{"formula": "YNiAl", "sg": "Pnma, orthorhombic", "xc": "r²SCAN", "Vzz at the Al nucleus [×10²¹ V/m²]": -1.20, "asymmetry parameter of the electric field gradient at Al": 0.39, "modulus of the aluminum nuclear quadrupole coupling e²Qq/h [MHz]": 4.26, "highest nuclear quadrupole resonance frequency of aluminum [MHz]": 1.24}